| Compound | Space group | Functional | Result |
|---|---|---|---|
| CaAl3 | P6_3/mmc | DFT (r2SCAN) | volume 20.3 Å³/atom |
| La2NiN3 | Immm | DFT (r2SCAN) | nearest neighbours (Ni–N) 1.87 Å; nearest neighbours (La–N) 2.45 Å |